Within r2SCAN+U, Cs2Np2(PO4)F7 [No. 14] is found to have a ΔEf of -3.5 eV per atom.